Calculated properties

r²SCAN gives Ca₄Zr₄N₇ in R3m, #160 a volume of the conventional unit cell (hexagonal axes, Z = 3) of 640.8 Å³. HSE gives LiAlS₂ (lithium aluminum disulfide) in Pna2₁, #33 a volume of the conventional unit cell of 318.1 Å³ and a number of atoms in the cell of 16. r²SCAN gives ScInS₂ in R3m, #160 a volume of the conventional unit cell (hexagonal axes, Z = 3) of 272.8 Å³. r²SCAN predicts that K₂CuHgInS₄ in C2/c, #15 has a volume of the conventional unit cell (Z = 4) of 919.8 Å³. GGA-PBEsol predicts that Ti₄NiAu₃ in P4/mmm, #123 has a volume of the conventional unit cell (8 atoms) of 123.6 Å³. MACE-MPA-0 (machine-learned potential) predicts that Ti₃Cu₄Sn₂ in P6̄2m, #189 has a volume of the conventional unit cell (Z = 1) of 146.5 Å³. r²SCAN gives Hf₅Al₆C₉ in R3̄m, #166 a volume of the conventional unit cell (hexagonal axes) of 708.6 Å³ and a number of formula units Z of 3. rVV10 predicts that LaHTeSe in Pm, #6 has a volume of the conventional unit cell of 222.9 Å³ and a number of atoms in the cell of 8. HSE predicts that ZnHfN₂ in P3m1, #156 has a volume of the conventional unit cell of 48.40 Å³ and a number of atoms in the cell of 4. GGA-PBE predicts that YScO₃ (yttrium scandate) in Pm3̄m, #221 has a volume of the conventional unit cell of 64.42 Å³ and a number of formula units Z of 1. GGA-PBEsol gives Sc₂InN₃ in Immm, #71 a volume of the conventional unit cell (12 atoms) of 140.0 Å³ and a volume per atom of 11.67 Å³. rigid-ion Morse (force field) predicts that Mg₂ZrSnO₆ in R3, #146 has a volume of the conventional unit cell (hexagonal axes) of 344.4 Å³, a number of formula units Z of 3 and a volume per atom of 11.48 Å³. r²SCAN predicts that Sc₄Hf₃Zr in C2/m, #12 has a volume of the conventional unit cell of 373.9 Å³, a number of formula units Z of 2 and a volume per atom of 23.37 Å³. r2SCAN+rVV10 gives CaAg₂S₂ in I4₁/amd, #141 a volume of the conventional unit cell (20 atoms) of 421.6 Å³. r²SCAN predicts that Li₃La₃Tl₂In in P6̄, #174 has a volume of the conventional unit cell of 249.3 Å³, a number of formula units Z of 1 and a volume per atom of 27.70 Å³. r²SCAN predicts that NbO(AsO₄) in P4/nmm, #129 has a volume of the conventional unit cell (14 atoms) of 182.4 Å³.